Compound, Space group, System, Functional, Remark, Result
Ca4CN4, Pnma, "calcium-site sodium, 4c site (0.38, 0.25, 0.88)", HSE06, further charges may be stable, transition level above valence band (+2/-1) 0.68 eV; transition level below conduction band (+2/-1) 2.11 eV
Cu3Ca4Sb8, P-4m2, -, r2SCAN+rVV10, -, plasma frequency 4.25 eV; rms Fermi velocity 5.91 ×10⁵ m/s; resistivity times mean free path 17.9 ×10⁻¹⁶ Ω m²; lowest plasma frequency 1.77 eV; highest plasma frequency 5.05 eV; resistivity times mean free path along best axis 12.9 ×10⁻¹⁶ Ω m²
ordered Sc0.8Ga0.2N, Immm, -, PBEsol, -, bulk modulus 213 GPa
KAgS, Pnma, -, the Bethe-Salpeter equation (on r2SCAN's bands), -, binding energy of the lowest singlet exciton by the Bethe-Salpeter equation 0.623 eV; height of the first bright exciton above the lowest singlet 16 meV; separation of the lowest singlet from the first that isn't dark 16 meV; total oscillator strength of the first bright exciton 3.04 per nm³; best-polarised oscillator strength of the first bright exciton 9.1 per nm³; height of the lowest singlet exciton above the lowest triplet 121.7 meV
Sr2Cu2Sn3, Cmcm, -, r2SCAN, -, mean Bader basin volume (Sr) 19.7 Å³; mean Bader basin volume (Cu) 18.9 Å³; mean Bader basin volume (Sn) 33.4 Å³
In5P4Sb, Imm2, -3.6% biaxial strain in the (100) plane, GFN1-xTB (tight binding), without LO-TO splitting, highest zone-center phonon frequency 369 cm⁻¹
film of Sn(110) on SrN6(011), -, -, r2SCAN+rVV10, -, shortest distance across 3.21 Å; interface dipole 0.10 eV
Ru3Ta2Hf, P4/mmm, -, r2SCAN, -, field gradient Vzz (Hf) -0.12 ×10²¹ V/m²; field gradient's asymmetry (Hf) 0.00; quadrupole coupling size (Hf) 9.93 MHz; highest NQR line (Hf) 2.13 MHz; field gradient Vzz (Ta) -0.46 ×10²¹ V/m²; field gradient's asymmetry (Ta) 0.00
CrNiTlS3, P21/m, -, r2SCAN, -, magnetisation 0.11 T; spin polarisation at Fermi level 43 %
Ga2Cd4HgSe8, P2, "neutral vacant gallium site, gallium chemical potential at its upper limit", r2SCAN+rVV10, -, formation energy 3.63 eV
Al5Pd2La, Immm, -, r2SCAN, -, elastic constant (C44) 46.9 GPa; elastic constant (C55) 54.6 GPa; elastic constant (C66) 69.6 GPa
La3SbO3, C2/m, "lanthanum-site zirconium, site multiplicity 4, Wyckoff letter i, coordinates 0.13, 0, 0.9", r2SCAN with HSE06 band edges, further charges may be stable, transition level above valence band (+1/0) 0.59 eV; transition level below conduction band (+1/0) 0.71 eV; transition level above valence band (0/-2) 0.81 eV; transition level below conduction band (0/-2) 0.49 eV; transition level above valence band (-2/-3) 0.93 eV; transition level below conduction band (-2/-3) 0.36 eV
HfSiO4, I41/amd, complex formed by oxygen-site fluorine and silicon-site boron, HSE06, -, net spin moment (charge +1) 1 μB; net spin moment (charge 0) 0 μB; net spin moment (charge -2) 0 μB
AlZnPdCa, R3m, -, r2SCAN, -, colour CIELAB (L*) 82; colour CIELAB (a*) 6; colour CIELAB (b*) 11; colour CIELAB (C*) 13
Re2BaO8, I-4, -, r2SCAN, -, computed band gap 4.48 eV
ZnMnP2O7, P21/c, at 600 K, r2SCAN+U, -, frequency below which heat is carried in 100 nm grains (50%) 64 cm-1; frequency below which heat is carried in 100 nm grains (90%) 350 cm-1